Calculated properties

| crystal | space group | theory | result |
|---|---|---|---|
| Nb2Cu3Zn | P63/mmc, No. 194 | r2SCAN | energy above hull 65 meV/atom; cohesive energy 4.35 eV/atom; states at Fermi level 0.73 per eV per atom; unenhanced Sommerfeld coefficient 10.26 mJ/(mol K²); density 8.79 g/cm³ |
| TbFe2Ge2 | I4/mmm, No. 139 | r2SCAN | energy above hull 0.0 meV/atom; states at Fermi level 0.32 per eV per atom; unenhanced Sommerfeld coefficient 3.80 mJ/(mol K²); density 8.26 g/cm³; net moment without 4f moments 5.28 μB per formula unit |
| Fe19GaN5 | P4/m | r2SCAN | energy above hull 58 meV/atom; cohesive energy 4.68 eV/atom; states at Fermi level 0.53 per eV per atom; unenhanced Sommerfeld coefficient 31.0 mJ/(mol K²); density 7.29 g/cm³ |
| NaTl3Mn2Br9 | P-3m1, No. 164 | r2SCAN+U+rVV10 | energy above hull 79 meV/atom; states at Fermi level 0.12 per eV per atom; unenhanced Sommerfeld coefficient 4.3 mJ/(mol K²); density 5.49 g/cm³; formation energy with spin-orbit coupling -1.036 eV/atom |
| SrMnRuGe2 | I-4m2 | r2SCAN | energy above hull 33 meV/atom; cohesive energy 4.32 eV/atom; states at Fermi level 0.39 per eV per atom; unenhanced Sommerfeld coefficient 4.65 mJ/(mol K²); density 6.70 g/cm³ |
| Ba2MnPt3Sn4 | P-4m2, No. 115 | r2SCAN | energy above hull 58 meV/atom; cohesive energy 4.49 eV/atom; states at Fermi level 0.45 per eV per atom; unenhanced Sommerfeld coefficient 10.7 mJ/(mol K²); density 9.38 g/cm³; formation energy with spin-orbit coupling -0.730 eV/atom |
| Y4P2Se | R-3m, No. 166 | r2SCAN+rVV10 | energy above hull 41 meV/atom; cohesive energy 5.58 eV/atom; states at Fermi level 0.38 per eV per atom; unenhanced Sommerfeld coefficient 6.30 mJ/(mol K²); density 4.68 g/cm³ |
| Ba2LaAg6 | P6/mmm, No. 191 | r2SCAN | energy above hull 35 meV/atom; cohesive energy 3.06 eV/atom; states at Fermi level 0.67 per eV per atom; unenhanced Sommerfeld coefficient 14.13 mJ/(mol K²); density 7.04 g/cm³ |